Computed values

[r2SCAN+U] Ba₇W₁₆SbO₄₈ (No. 1): total magnetic moment = 17.00 μB/formula unit
[r2SCAN meta-GGA] VCo₂Al (No. 225): total magnetic moment = 2.00 μB/formula unit
[r2SCAN meta-GGA] Ga₅Al₇O₁₆ (No. 194): total magnetic moment = 0.00 μB/formula unit
[r2SCAN meta-GGA] RhPdAl2 (Fm-3m): total magnetic moment = 0.00 μB/formula unit
[r2SCAN+rVV10] AgCu₂PO₄ (No. 63): total magnetic moment = 0.00 μB/formula unit
[optB86b-vdW] TiFeNi₂ (No. 139) (remark: another spin order may be lower): total magnetic moment = 2.20 μB/formula unit
[r2SCAN meta-GGA] Hf₈C₇ (No. 225): total magnetic moment = 0.00 μB/formula unit
[PBEsol+SOC] Na2UBr6 (Fm-3m) (remark: another spin order may be lower): total magnetic moment = 1.62 μB/formula unit
[r2SCAN meta-GGA] ZrTaBe2Si2 (P-3m1): total magnetic moment = 0.00 μB/formula unit
[HSE06+D3] Li₂ZnGeTe₄ (No. 82): total magnetic moment = 0.00 μB/formula unit
[r2SCAN meta-GGA] VPt₅ (No. 65) (remark: other calculations of this phase find no net moment): total magnetic moment = 1.28 μB/formula unit
[HSE06 hybrid DFT] CdZn2O3 (Cc): total magnetic moment = 0.00 μB/formula unit
[r2SCAN+rVV10] Bi3O3S (R-3): total magnetic moment = 0.00 μB/formula unit
[r2SCAN meta-GGA] RhGaGe (No. 11): total magnetic moment = 0.00 μB/formula unit
[r2SCAN+rVV10] ScTiH₄ (No. 123): total magnetic moment = 0.00 μB/formula unit
[r2SCAN+rVV10] RaBeCl₄ (No. 12): total magnetic moment = 0.00 μB/formula unit
[r2SCAN meta-GGA] La₇Sc₈ThO₂₄ (No. 1) (remark: the magnetic order is undecided): total magnetic moment = 1.00 μB/formula unit
[r2SCAN meta-GGA] MnRh₅Pt₂ (No. 139): total magnetic moment = 0.00 μB/formula unit
[r2SCAN meta-GGA] CaYAl (No. 194): total magnetic moment = 0.00 μB/formula unit
[optB88-vdW] Cu₂TiO₄ (No. 227) (remark: doubtful: the run may have ended in a false, metastable or unconverged electronic or spin state): total magnetic moment = 0.00 μB/formula unit
[r2SCAN+rVV10] antiperovskite Sr3SnO (Pm-3m): total magnetic moment = 0.00 μB/formula unit
[r2SCAN+rVV10] Li₂SrCdAs₂ (No. 164): total magnetic moment = 0.00 μB/formula unit
[r2SCAN meta-GGA] LaRhTiO₆ (No. 5): total magnetic moment = 2.00 μB/formula unit
[r2SCAN meta-GGA] LuScOs2 (Fm-3m): total magnetic moment = 0.00 μB/formula unit
[r2SCAN meta-GGA] TiNiAs₂ (No. 62): total magnetic moment = 0.00 μB/formula unit
[r2SCAN meta-GGA] YAsS (No. 62): total magnetic moment = 0.00 μB/formula unit
[revTPSS] Mn2SeTe (Cm): total magnetic moment = 0.00 μB/formula unit
[r2SCAN meta-GGA] CoRu₆In (No. 123) (remark: the magnetic order is undecided): total magnetic moment = 2.29 μB/formula unit
[r2SCAN meta-GGA] Tl₂MnSnTe₄ (No. 121): total magnetic moment = 0.00 μB/formula unit
[r2SCAN meta-GGA] Fe₈Co₃Ni (No. 123): total magnetic moment = 28.63 μB/formula unit
[DFT (PBEsol)] CoNi₂ (No. 63): total magnetic moment = 2.98 μB/formula unit
[r2SCAN meta-GGA] ZrTi₂C₃ (No. 164): total magnetic moment = 0.00 μB/formula unit